At the r2SCAN meta-GGA level, Cr2Rh9Pt in P-1 shows a formation energy per atom of -0.10 eV atom⁻¹. At the r2SCAN+U level, Ga1 O6 Ti1 V2 in R3 shows a formation energy per atom of -2.59 eV atom⁻¹.